DFT results

compound  symmetry  system  method  remark  surface energy [J m-2]
KLiTlSb  R3m  (11-20) surface, 9.4 Å film  LDA  doubtful: it includes the strain energy of another functional's geometry  0.42
Heusler Co2VSi(2 1 1) surface  -  -  r2SCAN  -  2.58
tetragonal Y4ZrRh5(1 1 0) surface  P4/mmm  -  r2SCAN  -  1.38
Heusler CeAu2In(1 1 0) surface  -  -  PBEsol  -  1.06